crystal	symmetry	method	remark	result
trigonal Cu6C5N	P3m1	r²SCAN+rVV10	-	unit cell volume (Z = 1) 112.0 Å³
orthorhombic Ag2V	Cmcm	r²SCAN	not the ground state; doubtful	unit cell volume (Z = 4) 201.3 Å³; volume per atom 16.77 Å³
cubic CaCl2	Fm-3m	SevenNet-l3i5+D3(BJ) (machine-learned potential)	-	unit cell volume 296.0 Å³; number of atoms in the cell 12
hexagonal Sc3Si5	P-62m	MS0	-	unit cell volume (Z = 1) 135.2 Å³
monoclinic Sc2RbCsS4	Pm	r²SCAN+rVV10	-	unit cell volume 198.8 Å³; number of formula units Z 1
rhombohedral GaV6N	R-3	MACE-MPA-0 (machine-learned potential)	-	unit cell volume (hexagonal axes, Z = 3) 306.6 Å³
tetragonal MnCa2O4	I41/acd	PBE+U	-	unit cell volume (56 atoms) 667.5 Å³; volume per atom 11.92 Å³
Na4IrO4	I4/m	SevenNet-0 (machine-learned potential)	-	unit cell volume 256.3 Å³; number of atoms in the cell 18